Simulation summary

According to r2SCAN meta-GGA, Zr5CoSn3 (P63/mcm) has a tin 5p occupation number per atom of 3.0 and a barycentre of the filled part of the Sn 5p band referenced to the Fermi energy of -2.62 eV.
According to r2SCAN+U, Rb4PuF10 (C2/m) has a fluorine 2p occupation number per atom of 5.5 and a VBM-referenced center of mass of the occupied F 2p partial DOS of -1.37 eV.
According to r2SCAN meta-GGA, Nd<sub>2</sub>ZrSe<sub>5</sub> (No. 62) has a neodymium 5d occupation number per atom of 1.9, a zirconium 4d occupation number per atom of 2.6, a selenium 4p occupation number per atom of 4.6 and a VBM-referenced center of mass of the occupied Se 4p partial DOS of -2.55 eV.
According to r2SCAN+rVV10, Au5Bi2Sb2 (C2/m) has a gold 5d occupation number per atom of 9.7, a barycentre of the filled part of the Au 5d band referenced to the Fermi energy of -4.73 eV, a bismuth 6s occupation number per atom of 1.9, a barycentre of the filled part of the Bi 6s band referenced to the Fermi energy of -11.07 eV, a bismuth 6p occupation number per atom of 3.2 and a barycentre of the filled part of the Bi 6p band referenced to the Fermi energy of -3.29 eV.
At the r2SCAN+rVV10 level, BSeF (No. 160) shows a boron 2p occupation number per atom of 1.5, a VBM-referenced center of mass of the occupied B 2p partial DOS of -4.68 eV, a selenium 4p occupation number per atom of 4.0, a VBM-referenced center of mass of the occupied Se 4p partial DOS of -2.90 eV, a fluorine 2p occupation number per atom of 5.4 and a VBM-referenced center of mass of the occupied F 2p partial DOS of -5.93 eV.
According to r2SCAN meta-GGA, BaIrZn2Al (P4/mmm) has an aluminum 3p occupation number per atom of 2.6 and a barycentre of the filled part of the Al 3p band referenced to the Fermi energy of -2.78 eV.
According to r2SCAN+rVV10, C<sub>16</sub>H<sub>8</sub>BrClF<sub>3</sub>NO (No. 2) has a fluorine 2p occupation number per atom of 5.1 and a VBM-referenced center of mass of the occupied F 2p partial DOS of -6.55 eV.
According to r2SCAN meta-GGA, Ti<sub>3</sub>NbIn<sub>2</sub>N<sub>2</sub> (No. 156) has an indium 5p occupation number per atom of 2.3, a barycentre of the filled part of the In 5p band referenced to the Fermi energy of -3.43 eV, a nitrogen 2p occupation number per atom of 4.1 and a barycentre of the filled part of the N 2p band referenced to the Fermi energy of -5.92 eV.
At the r2SCAN meta-GGA level, Zr<sub>2</sub>Rh<sub>6</sub>C (No. 225) shows a zirconium 4d occupation number per atom of 2.8, a barycentre of the filled part of the Zr 4d band referenced to the Fermi energy of -3.12 eV, a rhodium 4d occupation number per atom of 8.2, a barycentre of the filled part of the Rh 4d band referenced to the Fermi energy of -2.97 eV, a carbon 2p occupation number per atom of 3.1 and a barycentre of the filled part of the C 2p band referenced to the Fermi energy of -6.25 eV.
At the r2SCAN meta-GGA level, MgV<sub>2</sub>Pd<sub>9</sub> (No. 123) shows a vanadium 3d occupation number per atom of 3.7, a barycentre of the filled part of the V 3d band referenced to the Fermi energy of -2.04 eV, a palladium 4d occupation number per atom of 9.3 and a barycentre of the filled part of the Pd 4d band referenced to the Fermi energy of -2.94 eV.
According to r2SCAN meta-GGA, ScTiIn<sub>2</sub> (No. 123) has an indium 5p occupation number per atom of 2.5 and a barycentre of the filled part of the In 5p band referenced to the Fermi energy of -2.85 eV.
According to r2SCAN+rVV10, Sr<sub>4</sub>Zn<sub>3</sub>Sb<sub>8</sub> (No. 121) has a zinc 3d occupation number per atom of 10, a barycentre of the filled part of the Zn 3d band referenced to the Fermi energy of -7.34 eV, an antimony 5s occupation number per atom of 1.8, a barycentre of the filled part of the Sb 5s band referenced to the Fermi energy of -8.90 eV, an antimony 5p occupation number per atom of 4.1 and a barycentre of the filled part of the Sb 5p band referenced to the Fermi energy of -2.14 eV.